Formula & Symmetry & Functional & Remark & Normalized volume derivative of the magnetic moment, (V/M)(dM/dV) & Bulk modulus −V(∂P/∂V) [GPa] \\
\hline
Ni₃S₂Se₂Sn & C2 & DFT (r2SCAN) & - & 2.01 & 58.2 \\
Cr₂MoSi & Ama2 & DFT (r2SCAN) & - & 4.29 & 202 \\
CaO₆RhSb & P3̄1c & DFT (r2SCAN) & - & 0.04 & 97.8 \\
B₄MnNd & Pbam & DFT (r2SCAN) & 4f moments left out & 2.07 & 168 \\
Eu₅Li₂O₈ & C2/m & DFT (r2SCAN) & - & 0.07 & 124 \\
CoGa₃Ru₂Sc₃ & P6̄2m & DFT (r2SCAN) & - & 3.16 & 129 \\
Mg2NiIr5B2 & P4/mbm & DFT (r2SCAN) & - & 2.10 & 240 \\
Hf6FeSb2 & P-62m & DFT (r2SCAN) & - & 2.60 & 126 \\
MnPd5Zn4 & P4/mmm & DFT (r2SCAN) & - & 0.36 & 156 \\
La3Sc2Zn3 & Immm & DFT (r2SCAN) & - & 0.98 & 48.7 \\
Al₃MoPt₁₂ & P4/mmm & DFT (r2SCAN) & - & 1.55 & 252 \\
Co13Pt3 & P-6m2 & DFT (r2SCAN) & - & 0.50 & 220 \\
La₃O₆Zn & Cmc2₁ & DFT (r2SCAN) & - & 0.14 & 109 \\